Simulation summary

## Sr2ZnNbO6 (strontium zinc niobium oxide) (R-3, #148)
r²SCAN results
energy above the hull (EAH): 69 meV atom⁻¹
atomisation energy per atom: 5.51 eV per atom
D(E_F): 0.29 per eV per atom
γ_band: 6.8 mJ/(mol K²)
mass per unit volume: 5.68 g/cm^3

## V3Ni2N (vanadium nickel nitride) (P4132, #213)
r²SCAN results
energy above the hull (EAH): 53 meV atom⁻¹
atomisation energy per atom: 5.30 eV per atom
D(E_F): 0.94 per eV per atom
γ_band: 13.32 mJ/(mol K²)
mass per unit volume: 7.34 g/cm^3

## intermetallic Ti10Nb4Ga (C2/m, #12)
r²SCAN results
energy above the hull (EAH): 68 meV atom⁻¹
atomisation energy per atom: 5.06 eV per atom
D(E_F): 1.20 per eV per atom
γ_band: 42.5 mJ/(mol K²)
mass per unit volume: 5.84 g/cm^3

## Pd8SnGe2 (Immm)
r²SCAN results
energy above the hull (EAH): 38 meV atom⁻¹
atomisation energy per atom: 4.44 eV per atom
D(E_F): 0.28 per eV per atom
γ_band: 7.2 mJ/(mol K²)
mass per unit volume: 10.79 g/cm^3
formation energy with SOC: -0.449 eV per atom